{"compound": "monoclinic Cs2FrI3Br6", "space_group": "C2/m", "method": "PBEsol", "unit cell volume (Z = 2) [Å³]": 931.3}
{"compound": "Zr3Ti2Si3", "space_group": "Cmcm", "method": "PBEsol", "cell volume [Å³]": 559.3, "number of formula units Z": 4}
{"compound": "tetragonal AgTi2ZrN", "space_group": "P4/mmm", "method": "PBEsol", "volume of the conventional unit cell [Å³]": 74.97, "number of formula units Z": 1}
{"compound": "rhombohedral LuAgS2", "space_group": "R-3m", "method": "revTPSS", "cell volume (hexagonal axes) [Å³]": 227.8, "number of atoms in the cell": 12}
{"compound": "ZnHfO3", "space_group": "R-3", "method": "r2SCAN", "unit cell volume (hexagonal axes) [Å³]": 345.9, "number of formula units Z": 6, "volume per atom [Å³]": 11.53}
{"compound": "hexagonal Bi3FeZr5", "space_group": "P-62m", "method": "r2SCAN", "cell volume V [Å³]": 396.5, "number of atoms in the cell": 18}
{"compound": "gamma-CuTi", "method": "r2SCAN", "unit cell volume [Å³]": 56.59, "number of formula units Z": 2}
{"compound": "orthorhombic Cr2TaN", "space_group": "Cmmm", "method": "HSE06", "volume of the unit cell [Å³]": 90.79, "number of atoms in the cell": 8, "volume per atom [Å³]": 11.35}
{"compound": "L12 Pd3La", "method": "r2SCAN", "unit cell volume (4 atoms) [Å³]": 74.14}
{"compound": "monoclinic C22H12S2", "space_group": "P2_1", "method": "rVV10", "unit cell volume [Å³]": 737.7, "number of formula units Z": 2, "volume per atom [Å³]": 10.25}
{"compound": "monoclinic MgCaSrTeO6", "space_group": "Pc", "method": "r2SCAN", "unit cell volume (20 atoms) [Å³]": 242.0}
{"compound": "orthorhombic Al2InP3", "space_group": "Imm2", "method": "GFN1-xTB (tight binding)", "unit cell volume [Å³]": 275.7, "number of formula units Z": 2}
{"compound": "Na2HgIn2Br6", "space_group": "C2/m", "method": "r2SCAN+rVV10", "conventional cell volume [Å³]": 726.2, "number of atoms in the cell": 22}
{"compound": "Ca2LuRh2", "space_group": "Immm", "method": "PBE", "volume of the unit cell (10 atoms) [Å³]": 238.0}
{"compound": "monoclinic Ta3Al3N8", "space_group": "Pm", "method": "PBEsol", "conventional cell volume [Å³]": 185.8, "number of atoms in the cell": 14}
{"compound": "orthorhombic Ga2MgSiN4", "space_group": "Pmn2_1", "method": "r2SCAN+rVV10", "volume of the unit cell (16 atoms) [Å³]": 174.9, "volume per atom [Å³]": 10.93}